Rh2ThB2C (space group I4/mmm, no. 139) was studied in PBEsol + SOC, where its resistivity ρa at T = 300 K equals 14 micro-ohm cm and its c-axis resistivity at 300 K equals 11 micro-ohm cm. Al3PtSc3Ge2 (space group P-62m, no. 189) was studied in r²SCAN, where its resistivity ρa at T = 300 K equals 52 micro-ohm cm and its c-axis resistivity at 300 K equals 85 micro-ohm cm.